DFT results

UO2(SO4) [P-1]
functional: r2SCAN+rVV10
cell volume: 252.8 Å³
number of formula units Z: 2

K2ZrWO6 [Fm-3m]
functional: r2SCAN50
conventional cell volume (40 atoms): 507.2 Å³
volume per atom: 12.68 Å³

Ag2In [Pnma]
functional: r2SCAN+D4
volume of the unit cell (12 atoms): 222.9 Å³

Cd3Hg2S3Se2 [C2]
functional: DFT-PBEsol
volume of the conventional unit cell: 525.4 Å³
number of formula units Z: 2

MnPtPd2 [P4/mmm]
functional: DFT (r2SCAN)
conventional cell volume (4 atoms): 59.51 Å³
volume per atom: 14.88 Å³

AcPt2 [Fd-3m]
functional: DFT (r2SCAN)
cell volume (Z = 8): 506.4 Å³
volume per atom: 21.10 Å³

MgVCrCuZnSn [Cm]
functional: DFT (r2SCAN)
volume of the conventional unit cell (144 atoms): 2317 Å³

calcia (CaO)
functional: DFT-PBEsol
cell volume (Z = 4): 108.3 Å³

YScAl2N4 [I-4m2]
functional: hybrid DFT (HSE06)
cell volume: 174.1 Å³
number of formula units Z: 2

KW2N3 [R3m]
functional: DFT (r2SCAN)
conventional cell volume (hexagonal axes, 18 atoms): 208.6 Å³
volume per atom: 11.59 Å³

spinel Mn2CrO4 [Fd-3m]
functional: r2SCAN+U
conventional cell volume (Z = 8): 625.5 Å³

Ti3NbC2 [R-3m]
functional: N12
cell volume V (hexagonal axes, Z = 6): 466.1 Å³

In2Ga2PSbAs2 [C2]
functional: PET-MAD-S 1.6+D3(BJ) (machine-learned potential)
unit-cell volume: 412.5 Å³
number of formula units Z: 2
volume per atom: 25.78 Å³

HfGe2F8 [C2/m]
functional: r2SCAN+rVV10
unit cell volume: 329.3 Å³
number of formula units Z: 2

TiNi2Pt [P4/mmm]
functional: DFT-PBEsol
volume of the unit cell (4 atoms): 49.98 Å³
volume per atom: 12.50 Å³

Pd2Ni3 [Pm]
functional: DFT-PBEsol
volume of the conventional unit cell (Z = 2): 122.1 Å³

EuCaBi [I4/mmm]
functional: DFT-PBEsol
conventional cell volume: 382.3 Å³
number of formula units Z: 4
volume per atom: 31.86 Å³

GaAl5N3As3 [P3m1]
functional: DFT (r2SCAN)
volume of the unit cell: 192.7 Å³
number of formula units Z: 1

IrPt3Si4 [Pm]
functional: DFT-PBEsol
unit cell volume: 117.2 Å³
number of atoms in the cell: 8

VW7N8 [P3m1]
functional: DFT-PBEsol
unit cell volume: 157.2 Å³
number of formula units Z: 1

Lu6In3PN2 [C2/m]
functional: HSE12s
conventional cell volume (24 atoms): 510.5 Å³

TaRu [R-3m]
functional: DFT (r2SCAN)
cell volume (hexagonal axes): 97.41 Å³
number of formula units Z: 3

Sc2MgHf [R3m]
functional: DFT (r2SCAN)
cell volume (hexagonal axes): 285.5 Å³
number of formula units Z: 3

NiCu6Zn [P4/mmm]
functional: DFT (r2SCAN)
volume of the unit cell (Z = 1): 91.84 Å³
volume per atom: 11.48 Å³